First-principles data

## CsMoO3(IO3) in Pna21
r²SCAN results
remark: signs depend on the cell's orientation
r33 (ionic): 31.8 pm/V
r42 (ionic): 2.99 pm/V
r23 (ionic): 1.67 pm/V
r51 (ionic): 2.00 pm/V
r13 (ionic): 0.28 pm/V

## manganese germanium nitride in Pna21, No. 33, Zn_i defect
r²SCAN results
remark: with the framework broken
binding energy for single-Zn insertion: -5.03 eV

## CsNa2BN2 in I4/mmm, No. 139
GGA-PBEsol results
ΘD (elastic): 313.6 K

## Na2Se2O7 in P-1, No. 2
r²SCAN results
energy separation to the next conduction band at the CBM: 1.15 eV
minimum energy spacing between the highest and second-highest valence bands near the band edge: 0.04 eV
mh* along the lightest direction: 5.72 m_e
hole effective mass in the heaviest direction: 23.04 m_e
energy separation between the VBM and the opposite-spin valence band edge: 0.00 eV
splitting between the top two valence bands at the VBM: 0.19 eV

## ordered ZrTiSb0.5As0.5 in I4mm, No. 107
r²SCAN results
optical dielectric constant (real part, 633 nm): 1.4
imaginary part of the dielectric function at 633 nm: 19

## SrScAsH2 in Cmcm, No. 63, temp. 300 K
r²SCAN results
frequency at 50% cumulative lattice thermal conductivity: 83 cm⁻¹
frequency at 90% cumulative lattice thermal conductivity: 177 cm⁻¹

## ZrPdIn in P63/mmc, No. 194
HSE12s results
theoretical E_gap: 0.00 eV

## CuAlSi2O6 in R32
r²SCAN results
remark: doubtful
direction-averaged hole mass mh (harmonic mean): 3.102 m_e

## magnesium aluminate in R3m, No. 160
r²SCAN results
in-plane (ab) electron effective mass: 0.42 m_e
electron effective mass me* along the c direction: 0.57 m_e

## ordered In0.875Al0.125Sb in Amm2, No. 38, -2% [010] uniaxial strain
PET-OMat-S (machine-learned potential) results
strain energy per atom: 2.168 meV per atom
axial stress under uniaxial loading (tensile positive): -0.976 GPa

## Nb4GaC2 in R-3m
r²SCAN results
λe-ph: 0.46
share of the total EPC constant due to the three lowest-frequency phonon branches: 27 %
superconducting transition temperature: 0.91 K
anisotropic superconducting transition temperature: 1.0 K
Tc^McMillan: 1.1 K
superconducting transition temperature from the Allen–Dynes formula: 1.1 K

## Eu2Ir3Ga9 in Cmcm, No. 63
r²SCAN results
partial DOS of Eu 5d states at EF per eV and Eu atom: 0.49
partial DOS of Eu 4f states at EF per eV and Eu atom: 1.05
partial DOS of Ir 5d states at EF per eV and Ir atom: 0.38
partial DOS of Ga 4s states at EF per eV and Ga atom: 0.028
partial DOS of Ga 4p states at EF per eV and Ga atom: 0.23

## NbRhSi in Pnma, No. 62
r²SCAN results
electric field gradient Vzz at Si: -0.76 ×10²¹ V/m²
electric field gradient asymmetry η at the silicon nucleus: 0.65

## Rb2UBr6 in Fm-3m, No. 225, biaxial ε∥ = +3%, (001) plane
GGA-PBEsol results
maximum site-projected spin moment: 1.920 Bohr magnetons
strain energy per atom: 2.507 meV per atom
direction-averaged in-plane stress σip (positive for tension): 0.371 GPa

## antimonselite (antimony selenide), Si_Sb defect, 4c site (0.36, 0.25, 0.96)
DD-RSH-CAM results
(+1/-1) charge transition level above the VBM: 1.07 eV
(+1/-1) charge transition level below the CBM: 0.31 eV

## CaYAgSe2S in Cmcm, No. 63
r²SCAN results
electric field gradient Vzz at Y: 3.26 ×10²¹ V/m²
electric field gradient asymmetry η at the yttrium nucleus: 0.06
electric field gradient Vzz at Se: 10.3 ×10²¹ V/m²
electric field gradient asymmetry η at the selenium nucleus: 0.00
electric field gradient Vzz at S: -3.75 ×10²¹ V/m²
electric field gradient asymmetry η at the sulfur nucleus: 0.47

## LiBa2CuAs2 in P-6m2, No. 187
PET-MAD-S 1.6+D3(BJ) (machine-learned potential) results
formation energy per atom: -1.05 eV/atom

## NbMnRuSi in F-43m, No. 216
r²SCAN results
mean net atomic charge of Nb from Bader analysis: 1.18 e
mean net atomic charge of Mn from Bader analysis: -0.05 e
mean net atomic charge of Ru from Bader analysis: -1.04 e
mean net atomic charge of Si from Bader analysis: -0.09 e

## ordered CdS0.25Te0.75 in Amm2, No. 38
GW (G0W0@r2SCAN) results
theoretical E_gap: 1.12 eV

## Mg2MnO3 in Immm, No. 71
HSE results
theoretical minimum vertical gap between the valence and conduction bands: 4.10 eV

## ordered HfNiCuIn0.5Al0.5 in P-4m2, No. 115
r²SCAN results
theoretical E_gap: 0.00 eV

## YAg2SnSe4 in P2/m
r²SCAN results
density of states at the Fermi level: 0.16 per eV per atom

## CaAgGa in Pnma, No. 62
r²SCAN results
electric field gradient Vzz at Ca: 0.69 ×10²¹ V/m²
electric field gradient asymmetry η at the calcium nucleus: 0.56
unsigned quadrupole coupling constant (QCC) of Ca: 0.685 MHz
frequency of the uppermost Ca NQR line: 0.142 MHz
electric field gradient Vzz at Ag: 6.83 ×10²¹ V/m²
electric field gradient asymmetry η at the silver nucleus: 0.37

## C32H28N10O4S2 in P-1
r2SCAN+rVV10 results
ΔE_hull: 255 meV per atom
energy of cohesion: 5.04 eV/atom
ρ_calc: 1.51 g/cc